DFT results

a-In₀.₃₁Sn₀.₃₁Si₀.₂₈Mg₀.₁O₁.₇₄₅ by r2SCAN+rVV10 (remark: a learned potential made the glass) => ρ 5.230 g/cc, modulus of elasticity 95.293 GPa, average cation CN 5.164, average nearest-neighbor bond length 1.997 Å, energy of formation -2.195 eV/atom
CdBaOTe [P4/nmm, no. 129] by r²SCAN => mass density 5.78 g/cc, formation energy with respect to competing phases 246 meV per atom, cohesive energy of the solid 3.56 eV/atom, DOS at EF 0.29 per eV per atom